{"compound": "δ-Ti3Hg", "method": "r²SCAN", "colour CIELAB (L*)": 77, "colour CIELAB (a*)": 6, "colour CIELAB (b*)": 8, "colour CIELAB (C*)": 10}
{"compound": "Sc4Ni2AlGe4", "space_group": "C2/m", "method": "r²SCAN", "colour CIELAB (L*)": 76, "colour CIELAB (a*)": -1, "colour CIELAB (b*)": 3, "colour CIELAB (C*)": 3}
{"compound": "CaLa2Pd2", "space_group": "P4/mbm", "method": "r²SCAN", "colour CIELAB (L*)": 77, "colour CIELAB (a*)": -2, "colour CIELAB (b*)": 7, "colour CIELAB (C*)": 7}
{"compound": "ScPtZn4", "space_group": "Pmma", "method": "r²SCAN", "colour CIELAB (L*)": 80, "colour CIELAB (a*)": 2, "colour CIELAB (b*)": 2, "colour CIELAB (C*)": 3}
{"compound": "Y2ZnB2", "space_group": "Cmmm", "method": "r²SCAN", "colour CIELAB (L*)": 72, "colour CIELAB (a*)": -3, "colour CIELAB (b*)": 1, "colour CIELAB (C*)": 3}
{"compound": "Sc2AgGa2", "space_group": "C2/m", "method": "r²SCAN", "colour CIELAB (L*)": 74, "colour CIELAB (a*)": 0.00, "colour CIELAB (b*)": 6, "colour CIELAB (C*)": 6}
{"compound": "AgSn2SeS3", "space_group": "R-3m", "method": "r²SCAN+rVV10", "colour CIELAB (L*)": 60, "colour CIELAB (a*)": 2, "colour CIELAB (b*)": 0.00, "colour CIELAB (C*)": 2}
{"compound": "Mg8Au2Ge", "space_group": "Immm", "method": "r²SCAN", "colour CIELAB (L*)": 84, "colour CIELAB (a*)": -3, "colour CIELAB (b*)": -3, "colour CIELAB (C*)": 4}